[r2SCAN] Al2Cu4MnMg (space group I4_1/amd): V/N = 13 Å³/atom
[r2SCAN] CaLi2Br4 (space group C2/m): calculated density = 3.08 g/cm^3, energy relative to the most stable decomposition products = 14 meV atom⁻¹, cohesive energy E_c = 3.48 eV atom⁻¹